| formula | symmetry | case | functional | remark | result |
|---|---|---|---|---|---|
| Al (111) contact to MoSi$_{2}$N$_{4}$ monolayer | - | - | r2SCAN+rVV10 | - | unrelaxed separation energy per unit area 0.322 J/m^2; height of the monolayer above the substrate surface 3.51 Å; WF of the contact 4.13 eV; ΔE$_{vac}$ on adding the sheet -0.423 eV |
| Pb$_{3}$Pd$_{5}$ | C2/c, #15 | - | DFT (r2SCAN) | - | average Bader charge of Pd -0.30 e; average Bader charge of Pb 0.50 e |
| ZnSbAs2 | Cm | on the lattice of SnSbAs2 | PBEsol+SOC | doubtful: a control may not isolate what it is meant to, or may not be quite as described | density of states N(E) averaged over approximately E$_{F}$ ± 0.2 eV 0.439 states/eV per atom; Fermi velocity averaged over the Fermi surface 5.652 10⁵ m/s |
| Rb2SrCr2O8 | R-3m | - | r2SCAN shifted to the HSE06 gap | - | ordinary refractive index at 589 nm 1.99; real part of the refractive index for E ∥ c at 589 nm 1.98 |
| Bi$_{2}$GaKRb$_{2}$ | Ibam, #72 | - | r2SCAN+rVV10 | - | formation energy relative to the convex hull 15 meV/atom; E$_{coh}$ per atom 2.23 eV/atom; mass density 4.75 g/cm3; formation enthalpy with spin-orbit coupling -0.440 eV/atom |
| AgYTeSe | Cmm2, #35 | - | r2SCAN+rVV10 | - | 44 component of the elastic stiffness tensor in Voigt notation 29.1 GPa; 55 component of the elastic stiffness tensor in Voigt notation 23.8 GPa; 66 component of the elastic stiffness tensor in Voigt notation 20.1 GPa |
| W$_{2}$TaCN$_{2}$ | Cm, #8 | - | BEEF-vdW | - | heat of formation -0.45 eV/atom |
| monoclinic gallium sesquisulfide | - | substitutional Ge on the Ga site (GeGa) (site 2 of 2), substituted fraction x = 1/12 | DFT (LDA) | doubtful: it includes the strain energy of another functional's geometry | ΔE$_{sub}$ 2.02 eV |
| Y2NiGe6 | Cmmm | - | DFT (r2SCAN) | - | heat of formation -0.51 eV/atom |
| Cd5SSeTe3 | R3m | - | hybrid DFT (HSE06) | - | calculated smallest direct gap 0.995 eV |
| Ti$_{3}$TaGe$_{2}$ | I4mm, #107 | - | optB88-vdW | - | density of states N(E) averaged over approximately E$_{F}$ ± 0.2 eV 0.772 states/eV per atom |
| beryllium telluride (BeTe) | R$\bar{3}$m, #166 | - | r2SCAN shifted to the HSE06 gap+SOC | - | calculated offset of the absorption onset above the band gap 1.50 eV; energy at which direct absorption first reaches 10 per micrometre 4.30 eV; optical absorption coefficient for vertical transitions at a wavelength of 589 nm 0.00 per μm; ideal solar cell efficiency for a 0.5 μm thick absorber with direct absorption only 0.4 % |